Calculated properties

crystal	symmetry	functional	remark	result
Ag₁₅InAl₁₆Se₂₄S₈	P1, no. 1	HSEsol	-	unit cell volume (Z = 1) 1490 Å³; volume per atom 23.28 Å³
Ba2AlVSe6	P4/mmm	PET-OMat-S (machine-learned potential)	-	unit cell volume 256.0 Å³; number of atoms in the cell 10; volume per atom 25.60 Å³
KSrTlCl₆	P312, no. 149	MACE-MPA-0 (machine-learned potential)	-	unit cell volume 306.0 Å³; number of atoms in the cell 9; volume per atom 34.00 Å³
YGaCO	R3̄m, no. 166	SCAN+rVV10	-	unit cell volume (hexagonal axes) 325.6 Å³; number of atoms in the cell 24
MoSeS	P6̄m2, no. 187	GFN1-xTB (tight binding)	doubtful: it relaxed to a cell whose proportions differ from the given one's by over 8%	unit cell volume (12 atoms) 228.7 Å³
TaSi₇C₈	R3m, no. 160	GGA-PBE	-	unit cell volume (hexagonal axes, 48 atoms) 527.3 Å³
Sc₆PSb₅	C2/m, no. 12	GGA-PBEsol	-	unit cell volume 560.5 Å³; number of atoms in the cell 24
KBiVO₄	R3̄, no. 148	PBE+U	-	unit cell volume (hexagonal axes) 789.6 Å³; number of atoms in the cell 42; volume per atom 18.80 Å³
Ba2SrTi3O9	Cm	GGA-PBEsol	-	unit cell volume (Z = 2) 371.7 Å³; volume per atom 12.39 Å³
TaVS₅	I4mm, no. 107	PET-OMAD-S (machine-learned potential)	-	unit cell volume 430.7 Å³; number of atoms in the cell 14
Sr₂Pd	Fm3̄m, no. 225	LDA	-	unit cell volume (Z = 4) 369.1 Å³
Hg₃ZnTe₄	I4̄2m, no. 121	HSEsol	-	unit cell volume 517.1 Å³; number of formula units Z 2
Pd₅Ni	P4/mmm, no. 123	AM05	-	unit cell volume (Z = 1) 83.10 Å³
AgIO₃	Pca2₁, no. 29	RPBE	-	unit cell volume (40 atoms) 820.8 Å³
Ba₃ZnSe₄	R3̄c, no. 167	GGA-PBEsol	-	unit cell volume (hexagonal axes, Z = 6) 1514 Å³; volume per atom 31.55 Å³
Ca6Sn2O	P-3m1	r²SCAN	-	unit cell volume 237.3 Å³; number of atoms in the cell 9